Computed values

## InZn2Pd5Y2 in P4/mbm, no. 127
r2SCAN results
mean atoms-in-molecules (AIM) basin volume for Y: 15.1 Å^3
mean atoms-in-molecules (AIM) basin volume for Pd: 20.6 Å^3
mean atoms-in-molecules (AIM) basin volume for Zn: 12.8 Å^3
mean atoms-in-molecules (AIM) basin volume for In: 18.7 Å^3

## MnSn2S3 in Pnma
r²SCAN+rVV10 results
distance to the convex hull: 105 meV per atom
crystal binding energy relative to isolated atoms: 3.88 eV/atom
crystallographic density Dx: 4.48 g/cm³
ΔEf with SOC: -0.603 eV/atom

## Sc2Ba3O5S in P4/mmm, no. 123, at T = 600 K
r2SCAN results
frequency at which the normalised accumulated lattice thermal conductivity for 100 nm crystallites reaches 50%: 111 cm⁻¹
frequency at which the normalised accumulated lattice thermal conductivity for 100 nm crystallites reaches 90%: 381 cm⁻¹

## NbTa5C4 in P4/m, no. 83, under 3 GPa
PBEsol+DMFT results
largest long-lived d-shell local moment in the paramagnetic state: 0.083 μ_B
maximum instantaneous local moment of a d shell: 1.663 μ_B
quasiparticle mass renormalisation: 1.018

## CdMgSSe in P3m1, no. 156
M05-2X results
calculated minimum direct energy gap: 4.479 eV

## AgNi2Co in R-3m, no. 166
EAM (force field) results
remark: without LO-TO splitting
highest optical phonon frequency at Γ: 282 cm⁻¹

## BiCo2Sc8 in C2/m, no. 12
r2SCAN results
Sc 3d contribution to N(EF) in states per eV per Sc atom: 0.77
Co 3d contribution to N(EF) in states per eV per Co atom: 0.38
Bi 6s contribution to N(EF) in states per eV per Bi atom: 0.022
Bi 6p contribution to N(EF) in states per eV per Bi atom: 0.076

## AgFr2AsI6 in Fm-3m, no. 225
r²SCAN+rVV10 results
distance to the convex hull: 17 meV per atom
crystallographic density Dx: 5.81 g/cm³
ΔEf with SOC: -0.852 eV/atom

## ZrNbNi2Si4 in P4mm
PBEsol+DMFT results
largest long-lived d-shell local moment in the paramagnetic state: 0.123 μ_B
maximum instantaneous local moment of a d shell: 1.721 μ_B
quasiparticle mass renormalisation: 1.205

## HgZn2CdTe4 in Pm
PET-OMAD-S (machine-learned potential) results
E_f: -0.32 eV/atom

## WMn2AlB4 in Pmmm
HSE06 results
average DOS within approximately ±0.2 eV of the Fermi level: 0.350 states/eV per atom
spin polarization around the Fermi energy: -11.02 %
maximum site-projected spin moment: 3.295 μ_B

## glassy Al2O3, Pd_Al, mean across sites
HSE06 results
remark: this method failed its lab check; a learned potential made the glass
donor level (+1/0) above Ev: 1.16 eV
donor level (+1/0) below Ec: 4.30 eV
acceptor level (0/−1) above Ev: 2.16 eV
acceptor level (0/−1) below Ec: 3.30 eV
double acceptor level (−1/−2) above Ev: 3.65 eV
double acceptor level (−1/−2) below Ec: 1.81 eV

## wurtzite indium antimonide, V_In×, In-rich
r²SCAN+rVV10 results
formation enthalpy: 2.23 eV

## Ba2Cu2FeF12 in P-1, (010) surface, ending in F over F and BaCuF
r2SCAN results
surface relaxation Δz of the outer F atoms (relative to the slab center, outward positive): -0.07 Å

## Sc2HfCo5B2 in P4/mbm
r2SCAN results
DOS(EF) (with SOC): 0.21 per eV per atom
cohesion energy calculated with SO coupling: 5.41 eV/atom

## Ra2EuWO6 in Fm-3m
r2SCAN results
Eu atomic magnetic moment μ(Eu): 6.45 μ_B
W atomic magnetic moment μ(W): 0.14 μ_B

## Rb2NaRhH6 in P-3m1
HSE06 results
calculated electronic band gap: 4.46 eV

## wurtz-kesterite ZnLi2GeSe4, at T = 300 K
r2SCAN results
size of cubic forces relative to harmonic forces in per cent for classical thermal motion: 21
four-phonon scattering as a percentage of all scattering of heat-carrying phonons: 11
percentage of κ_lat carried by phonon coherences: 2

## Bi2Cs3I6Cl3 in P-3m1, no. 164
B3LYP results
remark: it relaxed far from the starting structure
calculated smallest valence-to-conduction band separation at the same k-point: 3.47 eV
expt.: band gap 2.07 eV

## YScZn in P4/nmm
PBEsol results
remark: the magnetic order is undecided
magnetic moment per atom: 0.17 μ_B/atom

## cubic AlSb(110) grown on cubic GaSb(110)
HSE06 results
remark: this method missed its lab check
CBM of AlSb relative to GaSb: 0.51 eV
expt.: the interface of GaSb with AlSb: conduction band offset 0.487 eV (AlSb's edge is the higher, 300 K)

## MgCrP2O7 in C2
r²SCAN+U results
modulus of elasticity in shear: 64.1 GPa
elastic modulus (E): 163 GPa
Poisson ratio (ν): 0.27
crystallographic density Dx: 3.43 g/cm³
B: 114 GPa
universal anisotropy index A^U: 0.97

## beta-silicon nitride in P63/m, no. 176, P_Si
HSE06 results
metastable donor level (+1/0) above Ev: 4.73 eV
metastable donor level (+1/0) below Ec: 1.05 eV
metastable acceptor level (0/−1) above Ev: 3.31 eV
metastable acceptor level (0/−1) below Ec: 2.47 eV
metastable double acceptor level (−1/−2) above Ev: 5.28 eV
metastable double acceptor level (−1/−2) below Ec: 0.49 eV

## ZnSiSb2 in I-42d
PET-MAD-S 1.6 (machine-learned potential) results
incompressibility: 55 GPa